CaCu (Cmcm), on the lattice of CaAu
functional: LDA
mean density of states in a window of roughly ±0.2 eV centred on E_F: 0.535 states/eV per atom
⟨v_F⟩: 5.544 10⁵ m/s

VSn2Se6 (No. 162)
functional: BEEF-vdW
remark: not the ground state; doubtful
mean density of states in a window of roughly ±0.2 eV centred on E_F: 0.529 states/eV per atom

Rh5Zn (No. 123), ε_biax = +1.6% in the (001) plane
functional: HSE06
mean density of states in a window of roughly ±0.2 eV centred on E_F: 0.839 states/eV per atom
E_strained − E_unstrained: 7.225 meV atom⁻¹
average of the two in-plane principal stresses (tension taken as positive): 4.973 GPa

Sr4Mg3, (110) thin film, approximately 9 Å thick, with Zn on the outermost Mg sites
functional: LDA
remark: doubtful
mean density of states in a window of roughly ±0.2 eV centred on E_F: 0.726 states/eV per atom

Zr2Ir3Al2 (R-3m)
functional: r2SCAN+rVV10+SOC
mean density of states in a window of roughly ±0.2 eV centred on E_F: 0.244 states/eV per atom

HfTiZn2 (No. 225)
functional: HSE06
mean density of states in a window of roughly ±0.2 eV centred on E_F: 0.271 states/eV per atom
⟨v_F⟩: 3.522 10⁵ m/s

VGa3 (No. 139)
functional: r2SCAN+D3(BJ)-ATM
mean density of states in a window of roughly ±0.2 eV centred on E_F: 0.190 states/eV per atom
⟨v_F⟩: 2.264 10⁵ m/s

Zr3In (No. 194)
functional: r2SCAN
mean density of states in a window of roughly ±0.2 eV centred on E_F: 0.880 states/eV per atom